Simulation summary

r2SCAN predicts that Cu2ZnGe5P8 in P-4 has a magnetic moment per formula unit of 0.00 μB.

PBE gives BaPd in Pm3̄m, No. 221 a magnetic moment per formula unit of 0.00 μB.

LDA gives Fe₂CoAlC in P4/mmm, No. 123 a magnetic moment per formula unit of 0.49 μB.

r2SCAN gives BaLa₂SnTe₂ in C2/c, No. 15 a magnetic moment per formula unit of 0.00 μB.

PBE gives NaBiTe₂ in R3̄m, No. 166 a magnetic moment per formula unit of 0.00 μB.

r2SCAN predicts that ScZr6In in Pmmn has a magnetic moment per formula unit of 0.00 μB.

r2SCAN predicts that Y₂Zr₅N₈ in R3̄m, No. 166 has a magnetic moment per formula unit of 0.00 μB.

PBE gives MnFePtNi₅ in Immm, No. 71 (remark: another spin order may be lower) a magnetic moment per formula unit of 9.95 μB.

r2SCAN gives Cs₆AuO₂I in P6̄m2, No. 187 a magnetic moment per formula unit of 0.00 μB.

r2SCAN+rVV10 predicts that Li₂Ni₁₂As₇ in P6̄, No. 174 has a magnetic moment per formula unit of 0.00 μB.

r2SCAN predicts that CrFePt₂ in C2/m, No. 12 (remark: another spin order may be lower) has a magnetic moment per formula unit of 6.02 μB.

r2SCAN gives Pu₃Zn₂₂ in I4₁/amd, No. 141 a magnetic moment per formula unit of 0.00 μB.

r2SCAN+rVV10 predicts that K₂MgP₂S₆ in P2₁/c, No. 14 has a magnetic moment per formula unit of 0.00 μB.

r2SCAN gives Fe4O5 in Cmcm a magnetic moment per formula unit of 4.37 μB.

PBEsol gives La₂RuAlO₆ in R3̄, No. 148 (remark: other calculations of this phase find no net moment) a magnetic moment per formula unit of 1.00 μB.

r2SCAN+rVV10 gives Y₂RuO₆ in P2₁/c, No. 14 a magnetic moment per formula unit of 0.00 μB.

r2SCAN predicts that Mg₂Ni₃O₅ in R3̄m, No. 166 has a magnetic moment per formula unit of 2.0 μB.

r2SCAN predicts that La₂Ir₃Al₉ in Cmcm, No. 63 has a magnetic moment per formula unit of 0.00 μB.

r2SCANh predicts that Mg₂CdZn₂S₅ in I4̄m2, No. 119 has a magnetic moment per formula unit of 0.00 μB.

r2SCAN gives ZnZr₆N₃ in P2₁/m, No. 11 a magnetic moment per formula unit of 0.00 μB.

HSE06 predicts that Nd₂Ni₂Al in Immm, No. 71 (remark: other calculations of this phase find no net moment) has a magnetic moment per formula unit of 6.01 μB.

PBE+U predicts that CsNaVO₃ in Cmcm, No. 63 (remark: another spin order may be lower) has a magnetic moment per formula unit of 1.00 μB.

HSE06 predicts that LaInTe₂ in I4₁md, No. 109 has a magnetic moment per formula unit of 0.00 μB.

r2SCAN+U predicts that Na₃Sr₂UO₆ in C2/m, No. 12 has a magnetic moment per formula unit of 1.00 μB.